ilmenite-type lithium metatantalate by r2SCAN → mean onsite force constant of the lithium atoms 31 N/m, mean onsite force constant of the tantalum atoms 585 N/m, mean onsite force constant of the oxygen atoms 239 N/m